compound  symmetry  theory  result
Pb₂Cu₁₀O₄(SeO₃)₄Cl₇  No. 8  r²SCAN+rVV10  m*h,b 1.6 m₀; hole effective mass along c 9.3 m₀
Ca₃SiO  No. 62  DFT (r2SCAN)  m*h,b 0.16 m₀; hole effective mass along c 0.17 m₀; hole effective mass along a 0.17 m₀